First-principles data

r²SCAN+rVV10 gives C–H glass (89 at.% C and 11 at.% H, density 2.505 g/cm³) (remark: a learned potential made the glass) a pressure in the simulation cell of 5.1 GPa. hybrid DFT (HSE06) gives nitrogen incorporated on the oxygen sublattice (NO) in GaAlO3 (#155) (Wyckoff 9e, x = 0.71, y = 0, z = 0.5) (remark: further charges may be stable) a (1+/3+) transition level above the valence band of 1.27 eV, a (1+/3+) transition level below the conduction band of 4.77 eV, a (0/1+) donor level above the valence band of 1.49 eV, a (0/1+) donor level below the conduction band of 4.54 eV, a (1-/0) acceptor level above the valence band of 2.44 eV and a (1-/0) acceptor level below the conduction band of 3.59 eV.